At the r2SCAN+U shifted to the HSE06 gap level, Co3Rb2F8 [C2/m] shows a long-wavelength index of refraction of 1.45, an electronic dielectric constant of 2.11, a refractive index at 589 nm of 1.46, a long-wavelength refractive-index anisotropy of 0.013, a birefringence (λ = 589 nm) of 0.014 and a reciprocal dispersive power of 76.
According to r2SCAN+rVV10 shifted to the HSE06 gap, ReTl2O2F4 [C2/m] has a long-wavelength index of refraction of 2.01, an electronic dielectric constant of 4.02, a refractive index at 589 nm of 2.06, a long-wavelength refractive-index anisotropy of 0.419, a birefringence (λ = 589 nm) of 0.473 and a reciprocal dispersive power of 24.
According to r2SCAN shifted to the HSE06 gap, ZnAgF3 [Cmcm] has a long-wavelength index of refraction of 1.62, an electronic dielectric constant of 2.62, a refractive index at 589 nm of 1.64, a long-wavelength refractive-index anisotropy of 0.008, a birefringence (λ = 589 nm) of 0.008 and a reciprocal dispersive power of 48.
According to r2SCAN shifted to the HSE06 gap, Sn2OClF [Cmme] has a long-wavelength index of refraction of 2.25, an electronic dielectric constant of 5.07, a refractive index at 589 nm of 2.38, a long-wavelength refractive-index anisotropy of 0.032, a birefringence (λ = 589 nm) of 0.074 and a direct absorption onset at α = 1 μm⁻¹ of 2.75 eV.